DFT results

Formula & Space group & Functional & Result \\
\hline
CsRe(PO4)2 & P-3 & DFT-HSE06 & computed smallest valence-to-conduction band separation at the same k-point 1.73 eV \\
Cu$_3$Ga$_3$SiSe$_8$ & #81 & DFT-r2SCAN & computed smallest valence-to-conduction band separation at the same k-point 1.21 eV \\
Sr$_3$B$_2$S$_6$ & #15 & GW (G0W0 from r2SCAN) & computed smallest valence-to-conduction band separation at the same k-point 4.22 eV; renormalisation factor Z at the valence-band maximum 0.79; quasiparticle weight at the conduction band minimum 0.81; computed band gap including spin-orbit coupling 4.20 eV; computed spin-orbit-corrected direct band-gap energy 4.22 eV \\
Pb2(HF2)(PF6)F2 & P-1 & DFT-HSE06 & computed smallest valence-to-conduction band separation at the same k-point 6.97 eV; computed band gap including spin-orbit coupling 6.30 eV; computed spin-orbit-corrected direct band-gap energy 6.47 eV \\
CsCuTc$_2$O$_8$ & #147 & DFT-HSE06 & computed smallest valence-to-conduction band separation at the same k-point 1.95 eV; computed band gap including spin-orbit coupling 1.83 eV \\
CsPbAsO$_4$ & #11 & DFT-HSE06 & computed smallest valence-to-conduction band separation at the same k-point 4.78 eV; computed band gap including spin-orbit coupling 4.51 eV; computed spin-orbit-corrected direct band-gap energy 4.56 eV \\
Na3H2At & I4/mmm & DFT-HSE06 & computed smallest valence-to-conduction band separation at the same k-point 4.47 eV; computed band gap including spin-orbit coupling 3.69 eV; computed spin-orbit-corrected direct band-gap energy 3.99 eV \\
LiPaO$_3$ & #62 & DFT-HSE06 & computed smallest valence-to-conduction band separation at the same k-point 4.40 eV; computed band gap including spin-orbit coupling 4.21 eV; computed spin-orbit-corrected direct band-gap energy 4.21 eV \\